Simulation summary

r2SCAN+rVV10 run on RbSnClF2 (space group Cm, no. 8) finished: theoretical minimum direct energy gap = 4.11 eV, theoretical band-gap energy (incl. SOC) = 3.88 eV
r2SCAN+U run on CaMg6NiO8 (space group P4/mmm) finished: main component Vzz of the EFG tensor at Ca = 4.25 ×10²¹ V/m², ηQ(Ca) = 0.00, abs(CQ) for Ca = 4.19 MHz, highest zero-field quadrupole resonance frequency of the Ca nuclei = 0.898 MHz, main component Vzz of the EFG tensor at Ni = -6.89 ×10²¹ V/m², ηQ(Ni) = 0.00
r2SCAN+rVV10 run on tetradymite-type Sb2Te2Se finished: gravimetric heat capacity (T = 300 K) = 0.215 J g⁻¹ K⁻¹
r²SCAN run on Ti4VSi3 (space group I4/mcm) finished: unscreened free-carrier plasma energy ħω_p = 2.56 eV, lowest bare plasma energy over all polarisations = 1.99 eV, lowest plasmon energy = 18.98 eV, solar absorptivity of the opaque material = 45 %, luminous transmittance of a 10 nm thick film = 24 %, hyperbolic spectral bandwidth Δ(ħω) = 0.00 eV
r²SCAN run on La3WO6(BO3) (space group P63), at 300 K finished: third-order anharmonic force in classically sampled thermal configurations as a percent of the harmonic force = 14, percent of heat-carrying phonon scattering due to four-phonon processes = 14, wave-like tunneling share of κL in percent = 32
PET-OMat-S (machine-learned potential) run on PuPd (space group Pnma, no. 62) finished: formation energy = -0.51 eV atom⁻¹
r²SCAN run on CeScSb (space group I4/mmm, no. 139) (remark: doubtful: it includes the strain energy of another functional's geometry) finished: formation energy = -0.91 eV atom⁻¹
r2SCAN+rVV10 run on SnSb4Se7 (space group P-3m1, no. 164) finished: lattice vibrational free energy at 50 K = 18 meV/atom, lattice vibrational free energy at 100 K = 10 meV/atom, lattice vibrational free energy at 200 K = -19 meV/atom, lattice vibrational free energy at 298 K = -60 meV/atom, lattice vibrational free energy at 600 K = -231 meV/atom, lattice vibrational free energy at 1000 K = -517 meV/atom
r2SCAN+rVV10 run on Cs3Nb2Br9 (space group P63/mmc, no. 194), 300 K finished: κL along a in a single 100 nm grain = 0.36 W/m·K, b-axis lattice thermal conductivity of a single 100 nm grain = 0.36 W/m·K, lattice thermal conductivity along the c axis within a single 100 nm grain = 0.38 W/m·K
r2SCAN+rVV10 run on C7H5FN2S (space group P21/c, no. 14) finished: formation energy = -0.15 eV atom⁻¹
r²SCAN run on BaCaAl8 (space group P4/mmm), (100) surface finished: γ_surf = 0.82 J/m2
HSE06+D3(BJ) run on C34H28N4 (space group C2/m), at 1.5 GPa finished: theoretical minimum direct band gap = 1.667 eV